At the HSE06 level, Cu7MgMo3O16(SO4) (Pm) (remark: the magnetic order is undecided) shows a total spin moment of 1.00 μB per formula unit.
At the r²SCAN+rVV10 level, Ba2SnBi2 (Immm) shows a total spin moment of 0.00 μB per formula unit.
According to r²SCAN+rVV10, LiNaSc2Te4 (Cccm) has a total spin moment of 0.00 μB per formula unit.
At the r2SCAN level, Ag2HfIrO5 (P21/c) (remark: the magnetic order is undecided) shows a total spin moment of 1.76 μB per formula unit.
At the HSE06 level, Al3CdCr4Mg4S16 (P2/m) (remark: the magnetic order is undecided) shows a total spin moment of 0.00 μB per formula unit.
At the r2SCAN level, Ga5Ru4Ti (P-3m1) shows a total spin moment of 0.00 μB per formula unit.
At the HSE03 level, CrRuPd6 (P4/mmm) (remark: doubtful; another spin order may be lower) shows a total spin moment of 7.89 μB per formula unit.
According to r2SCAN, Cs3Na2O5Ta (Cc) has a total spin moment of 0.00 μB per formula unit.
At the HSE06 level, CsCl-type AsU shows a total spin moment of 2.95 μB per formula unit.
At the r2SCAN level, Ce3Mn2N6 (I4/mmm) shows a total spin moment of 0.00 μB per formula unit.
At the r²SCAN+D3(BJ)-ATM level, GeO4V (I-4) shows a total spin moment of 1.00 μB per formula unit.
At the r²SCAN+U level, Li3NbNi2O6 (C2/m) shows a total spin moment of 0.00 μB per formula unit.
According to r2SCAN, Ti2MoGa (Cmcm) has a total spin moment of 0.00 μB per formula unit.
According to r2SCAN, CdO4Sb2 (P42/mbc) has a total spin moment of 0.00 μB per formula unit.
At the r2SCAN level, Bi3InO6 (R-3) shows a total spin moment of 0.00 μB per formula unit.
According to r2SCAN, Ca3B2O4F4 (C2) has a total spin moment of 0.00 μB per formula unit.
At the PBEsol level, Cr2InCl6 (P-31m) (remark: another spin order may be lower) shows a total spin moment of 7.00 μB per formula unit.
At the LDA level, FeIr2 (P-3m1) (remark: other calculations of this phase find no net moment) shows a total spin moment of 2.16 μB per formula unit.
According to r²SCAN+rVV10, AuRbSe3Sn (C2/m) has a total spin moment of 0.00 μB per formula unit.
At the HSE06 level, Pd7V (Fm-3m) (remark: another spin order may be lower) shows a total spin moment of 1.13 μB per formula unit.
At the r²SCAN+rVV10 level, CsTe2Y (R-3m) shows a total spin moment of 0.00 μB per formula unit.
At the r2SCAN level, CsPtTl (Pnma) shows a total spin moment of 0.00 μB per formula unit.
According to r2SCAN, Ca3CrN8Ta3 (R-3m) has a total spin moment of 0.00 μB per formula unit.
According to r2SCAN, O4SiTi (Cmmm) has a total spin moment of 0.00 μB per formula unit.
At the r²SCAN+rVV10 level, defect chalcopyrite Al2Te4Zn shows a total spin moment of 0.00 μB per formula unit.
At the r2SCAN level, Sb3Sc5 (Pnma) shows a total spin moment of 0.00 μB per formula unit.
According to PBEsol+U, F3LiV (R3c) has a total spin moment of 3.0 μB per formula unit.
According to HSEsol, Ba2FeInO6 (Fm-3m) (remark: not the ground state) has a total spin moment of 3.0 μB per formula unit.
According to PBE0, CsBiAsF7 (P1) has a total spin moment of 0.00 μB per formula unit.
At the LDA level, MnO3Sr (P63/mmc) (remark: other calculations of this phase find no net moment) shows a total spin moment of 2.94 μB per formula unit.
According to r2SCAN, O24Si5V14 (P-3m1) (remark: the magnetic order is undecided) has a total spin moment of 0.00 μB per formula unit.
According to r²SCAN+U+rVV10, β-FeMoO4 (C2/m) has a total spin moment of 0.00 μB per formula unit.